Calculated properties

- AsMgNi₂(010) surface in No. 63, 4.8 Å film: PBEsol+DMFT electronic heat capacity coefficient γ 7.112 mJ/(mol K²)